Computed values

CdCON2H4Cl2 [No. 2]; r²SCAN+rVV10; electron mass (at 6° from the normal to the bc plane) 0.47 m_e; electron mass (at 10° from c) 0.66 m_e; electron mass (at 9° from the normal to the ac plane) 0.74 m_e
C2H7O8P2Yb [P-1]; r²SCAN+rVV10; electrons per atom (filled shells, Yb 5d) 1.2; band centre from the valence band top (filled shells, Yb 5d) -3.88 eV; electrons per atom (filled shells, Yb 4f) 13; band centre from the valence band top (filled shells, Yb 4f) -1.50 eV; electrons per atom (filled shells, H 1s) 0.5; band centre from the valence band top (filled shells, H 1s) -5.72 eV